Simulation summary

AuAgY in Cmcm by r²SCAN => absorption of a small sphere in water (400 to 700 nm) 18 μm²/μm³, absorption of a small sphere in water (700 to 1350 nm) 6.2 μm²/μm³
CoCaPN in P4/nmm by r²SCAN => absorption of a small sphere in water (400 to 700 nm) 10 μm²/μm³, absorption of a small sphere in water (700 to 1350 nm) 10 μm²/μm³
Zn₂Au₂Ba in I4/mmm by r²SCAN => absorption of a small sphere in water (400 to 700 nm) 21 μm²/μm³, absorption of a small sphere in water (700 to 1350 nm) 5.2 μm²/μm³
Ga₂RhY₅ in Pbam by r²SCAN => absorption of a small sphere in water (400 to 700 nm) 20 μm²/μm³, absorption of a small sphere in water (700 to 1350 nm) 5.8 μm²/μm³